Calculated properties

a-Zn0.8Ta0.2O1.3/InSb interface by dielectric-dependent PBE0 (remark: a learned potential made the glass; this method failed its lab check) -> calculated gate dielectric bandgap 4.266 eV
NbSiSb [P4/nmm], neutral Sb vacancy, Sb-rich by DFT-r2SCAN -> formation energy before relaxation 3.01 eV, change in total magnetic moment 0.0 μB
SrAcCuO4 [Cmcm, #63] by r2SCAN shifted to the HSE06 gap -> calculated absorption threshold measured from the band-gap energy 0.02 eV, direct absorption edge (α = 10 μm⁻¹) 2.25 eV, absorption coefficient at 589 nm from direct transitions 4.3 per μm, photovoltaic efficiency limit of a 0.5 μm film from direct optical transitions 23.2 %
BaCa2Bi2 [P-3m1] by r2SCAN+rVV10 -> ratio of bulk to shear moduli (K/G) 1.73, P-wave velocity VP 3.19 km/s, sound velocity vT (shear mode) 1.82 km/s, average sound speed v_avg 2.03 km/s, Debye temperature TD 176 K, minimum lattice thermal conductivity κ_min 0.32 W m-1 K-1
Sr3Ge2N2 (1 0 0) surface [P21/m, #11], Ge termination above Sr by DFT-r2SCAN -> surface energy 0.78 J/m2
Ta3Ir/a-HfO2 by r2SCAN with HSE06 band edges (remark: a learned potential made the glass; doubtful) -> p-type Schottky barrier 4.10 eV
amorphous 70.1SiO2·14.3Al2O3·11B2O3·4.5P2O5 by r2SCAN+rVV10 (remark: a learned potential made the glass) -> mass density ρm 2.228 g/cm^3, elastic modulus (E) 62.808 GPa, mean cationic coordination number ⟨CN⟩ 3.890, mean nearest-neighbour bond distance 1.613 angstrom, E_form -2.872 eV/atom
C12H16Br2N2Na2O7S2 [C2] by r2SCAN+rVV10 -> mean atoms-in-molecules (AIM) charge on Br 0.08 e